First-principles data

We ran HSE on MgZn2In2Se6 (P1) (-2% biaxial strain in the (100) plane) and found that its longest center-to-vertex distance in the Zn coordination polyhedron is 2.553 angstrom and its out-of-plane strain ε_⊥ for the (100) orientation is 1.669 %.